F8 Ni3 Tl2 (R-3m) by r2SCAN+rVV10 -> formation energy per atom -2.12 eV/atom
Eu1 Rb4 Si2 Te6 (C2) by DFT (PBE) -> formation energy per atom -0.87 eV/atom
C4 Ta2 Ti1 V1 (P4/mmm) by DFT (PBEsol) -> formation energy per atom -0.71 eV/atom
Ag3 Rh1 (P-6m2) by DFT (LDA) (remark: doubtful: it includes the strain energy of another functional's geometry) -> formation energy per atom 0.15 eV/atom
Al3 C3 Y1 (P63/mmc) by r2SCAN+rVV10 -> formation energy per atom -0.45 eV/atom
Ba1 In6 Sb2 (P4/mmm) by DFT (r2SCAN) -> formation energy per atom -0.27 eV/atom
Mg4Ag4Sb3As (P-43m) by DFT (LDA) -> formation energy per atom -0.26 eV/atom
ordered CeGe0.5Si1.5 (P-6m2) by DFT (PBE) -> formation energy per atom -0.61 eV/atom
F6 Fe2 Li1 (C2/m) by r2SCAN+U -> formation energy per atom -2.71 eV/atom
C1 N1 Nb1 Ta1 (P3m1) by DFT (PBEsol) -> formation energy per atom -0.71 eV/atom
Cd1 Cl4 Tl2 (P4/mmm) by r2SCAN+rVV10 -> formation energy per atom -1.19 eV/atom
Ca1 La1 N1 Ni1 (Cmcm) by DFT (r2SCAN) -> formation energy per atom -0.76 eV/atom
TaNb2CN2 (P-6m2) by DFT (r2SCAN) -> formation energy per atom -1.01 eV/atom
CaMg2Pt (Pnma) by DFT (r2SCAN) -> formation energy per atom -0.68 eV/atom
Hf3 Mo2 N6 W1 (P3) by MACE-MPA-0 (machine-learned potential) -> formation energy per atom -0.86 eV/atom
Ca2GaSiC6 (P3m1) by DFT (r2SCAN) -> formation energy per atom -0.24 eV/atom